Calculated properties

Calculations on orthorhombic AgTa3O8 (space group Ibam) with r²SCAN yield a 1D u_rms(Ag) at 0 K of 0.048 Å, a 1D u_rms(Ta) at 0 K of 0.027 Å and a 1D u_rms(O) at 0 K of 0.055 Å.